Calculated properties

According to GGA-PBEsol, GaAlN₂ (gallium aluminum nitride) in P3m1, no. 156 has a density of 4.744 g/cm³, a mean distance to the nearest neighbour of 1.911 Å, a lattice constant a of 3.147 Å, a lattice constant c of 10.18 Å and a mean distance from the Ga site to its 4 nearest neighbours of 1.938 Å.
At the r2SCAN+rVV10 level, KVN₂ (potassium vanadium nitride) in P4/nmm, no. 129 shows a density of 3.43 g/cm³, an energy above competing phases of 31 meV/atom, a cohesive energy of 4.82 eV/atom and a states at Fermi level of 0.02 per eV per atom.